First-principles data

Within r2SCAN+rVV10, Ca3TeO6 (P21/c, No. 14) is found to have a conventional cell volume (20 atoms) of 257.0 Å³. HfO2 (C2/m, No. 12) was studied in AM05, where its unit cell volume equals 344.7 Å³, its number of formula units Z equals 8 and its volume per atom equals 14.36 Å³.